DFT results

Compound & Space group & Functional & Result \\
\hline
monoclinic CeSn$_2$I$_8$ & C2/m & r2SCAN+rVV10 & field gradient Vzz (Sn) -20.5 ×10²¹ V/m²; field gradient's asymmetry (Sn) 0.49 \\
TcNb$_4$Ta$_4$ & I4/mmm & DFT-r2SCAN & field gradient Vzz (Ta) 6.89 ×10²¹ V/m²; field gradient's asymmetry (Ta) 0.71; quadrupole coupling size (Ta) 528 MHz; highest NQR line (Ta) 107 MHz; field gradient Vzz (Nb) -0.27 ×10²¹ V/m²; field gradient's asymmetry (Nb) 0.09 \\
Co$_9$NbTa$_2$ & R$\bar{3}$m & DFT-r2SCAN & field gradient Vzz (Ta) -2.38 ×10²¹ V/m²; field gradient's asymmetry (Ta) 0.00; quadrupole coupling size (Ta) 182 MHz; highest NQR line (Ta) 39.1 MHz; field gradient Vzz (Nb) -1.81 ×10²¹ V/m²; field gradient's asymmetry (Nb) 0.00 \\
Ga$_7$Cu$_5$Mg & Imm2 & DFT-r2SCAN & field gradient Vzz (Mg) 0.08 ×10²¹ V/m²; field gradient's asymmetry (Mg) 0.09; quadrupole coupling size (Mg) 0.380 MHz; highest NQR line (Mg) 0.114 MHz \\
PdFe$_2$Zr$_8$ & C2/m & DFT-r2SCAN & field gradient Vzz (Fe) 6.14 ×10²¹ V/m²; field gradient's asymmetry (Fe) 0.02; field gradient Vzz (Pd) -3.64 ×10²¹ V/m²; field gradient's asymmetry (Pd) 0.70; quadrupole coupling size (Pd) 58.1 MHz; highest NQR line (Pd) 16.2 MHz \\
Cr$_2$AcRbO$_8$ & P$\bar{3}$m1 & DFT-r2SCAN & field gradient Vzz (Rb) -2.77 ×10²¹ V/m²; field gradient's asymmetry (Rb) 0.00; quadrupole coupling size (Rb) 8.93 MHz; highest NQR line (Rb) 4.46 MHz; field gradient Vzz (Cr) -0.92 ×10²¹ V/m²; field gradient's asymmetry (Cr) 0.00 \\
Ca2VO3 & P-3m1 & r2SCAN+U & field gradient Vzz (Ca) -0.91 ×10²¹ V/m²; field gradient's asymmetry (Ca) 0.13; quadrupole coupling size (Ca) 0.902 MHz; highest NQR line (Ca) 0.193 MHz; field gradient Vzz (V) 1.03 ×10²¹ V/m²; field gradient's asymmetry (V) 0.24 \\
Na$_2$KBN$_2$ & I4/mmm & DFT-r2SCAN & field gradient Vzz (N) -0.99 ×10²¹ V/m²; field gradient's asymmetry (N) 0.00; quadrupole coupling size (N) 0.490 MHz; highest NQR line (N) 0.368 MHz \\
Rh$_3$YGe$_2$ & Imma & DFT-r2SCAN & field gradient Vzz (Y) -3.23 ×10²¹ V/m²; field gradient's asymmetry (Y) 0.99; field gradient Vzz (Ge) -9.14 ×10²¹ V/m²; field gradient's asymmetry (Ge) 0.75; quadrupole coupling size (Ge) 43.3 MHz; highest NQR line (Ge) 6.88 MHz \\
IrNiCr$_2$ & P4/mmm & DFT-r2SCAN & field gradient Vzz (Cr) 1.57 ×10²¹ V/m²; quadrupole coupling size (Cr) 5.70 MHz; highest NQR line (Cr) 2.86 MHz; field gradient Vzz (Ni) 0.25 ×10²¹ V/m²; field gradient's asymmetry (Ni) 0.00 \\
YLaSb & I4/mmm & r2SCAN+rVV10 & field gradient Vzz (Sb) 0.76 ×10²¹ V/m²; field gradient's asymmetry (Sb) 0.00; quadrupole coupling size (Sb) 10.0 MHz; highest NQR line (Sb) 3.01 MHz \\
IrTi$_3$N & Imma & DFT-r2SCAN & field gradient Vzz (N) -0.25 ×10²¹ V/m²; field gradient's asymmetry (N) 0.68; quadrupole coupling size (N) 0.124 MHz; highest NQR line (N) 0.114 MHz \\
Mg$_5$SrBa$_6$ & Immm & DFT-r2SCAN & field gradient Vzz (Sr) 0.81 ×10²¹ V/m²; field gradient's asymmetry (Sr) 0.83; quadrupole coupling size (Sr) 5.95 MHz; highest NQR line (Sr) 0.933 MHz \\
Ag$_2$BaAsSe$_4$ & I222 & r2SCAN+rVV10 & field gradient Vzz (As) 1.28 ×10²¹ V/m²; field gradient's asymmetry (As) 0.96; quadrupole coupling size (As) 9.66 MHz; highest NQR line (As) 5.52 MHz; field gradient Vzz (Se) 31.8 ×10²¹ V/m²; field gradient's asymmetry (Se) 0.73 \\
LaSn2S4 & Cmcm & r2SCAN+rVV10 & field gradient Vzz (La) 12.2 ×10²¹ V/m²; field gradient's asymmetry (La) 0.94; quadrupole coupling size (La) 60.8 MHz; highest NQR line (La) 11.8 MHz; field gradient Vzz (Sn) -4.57 ×10²¹ V/m²; field gradient's asymmetry (Sn) 0.42 \\
Sc12Co5Te & Immm & DFT-r2SCAN & field gradient Vzz (Te) -3.21 ×10²¹ V/m²; field gradient's asymmetry (Te) 0.55 \\
BiCaKBr$_6$ & P$\bar{3}$1c & r2SCAN+rVV10 & field gradient Vzz (Br) 19.5 ×10²¹ V/m²; field gradient's asymmetry (Br) 0.51; quadrupole coupling size (Br) 146 MHz; highest NQR line (Br) 76.0 MHz \\
Rh$_5$Ca$_2$SiB$_2$ & P4/mbm & DFT-r2SCAN & field gradient Vzz (Ca) 5.08 ×10²¹ V/m²; field gradient's asymmetry (Ca) 0.59; quadrupole coupling size (Ca) 5.01 MHz; highest NQR line (Ca) 1.03 MHz; field gradient Vzz (Si) 4.31 ×10²¹ V/m²; field gradient's asymmetry (Si) 0.00 \\
ZrY$_3$Sb$_4$ & Cmmm & r2SCAN+rVV10 & field gradient Vzz (Zr) 1.07 ×10²¹ V/m²; field gradient's asymmetry (Zr) 0.15; quadrupole coupling size (Zr) 4.54 MHz; highest NQR line (Zr) 1.36 MHz \\
Mg$_4$NF$_5$ & C2/m & DFT-r2SCAN & field gradient Vzz (N) -1.35 ×10²¹ V/m²; field gradient's asymmetry (N) 0.49; quadrupole coupling size (N) 0.669 MHz; highest NQR line (N) 0.584 MHz \\
Cu$_2$AgLaF$_8$ & I$\bar{4}$ & r2SCAN+U & field gradient Vzz (Ag) 0.88 ×10²¹ V/m²; field gradient's asymmetry (Ag) 0.00; field gradient Vzz (La) -2.47 ×10²¹ V/m²; field gradient's asymmetry (La) 0.00; quadrupole coupling size (La) 12.3 MHz; highest NQR line (La) 2.64 MHz \\
GaTi$_5$Sb$_3$ & P6$_3$/mcm & DFT-r2SCAN & field gradient Vzz (Ga) 3.00 ×10²¹ V/m²; field gradient's asymmetry (Ga) 0.00; quadrupole coupling size (Ga) 12.4 MHz; highest NQR line (Ga) 6.21 MHz; field gradient Vzz (Sb) -7.99 ×10²¹ V/m²; field gradient's asymmetry (Sb) 0.62 \\
Cs5SbS4F2 & Amm2 & r2SCAN+rVV10 & field gradient Vzz (Sb) -1.26 ×10²¹ V/m²; field gradient's asymmetry (Sb) 0.98; quadrupole coupling size (Sb) 16.5 MHz; highest NQR line (Sb) 4.39 MHz; field gradient Vzz (F) 0.32 ×10²¹ V/m²; field gradient's asymmetry (F) 0.70 \\
SnHgAg$_2$TeS$_3$ & Cm & r2SCAN+rVV10 & field gradient Vzz (Ag) 6.57 ×10²¹ V/m²; field gradient's asymmetry (Ag) 0.70; field gradient Vzz (Sn) -0.97 ×10²¹ V/m²; field gradient Vzz (Te) -46.2 ×10²¹ V/m²; field gradient's asymmetry (Te) 0.71 \\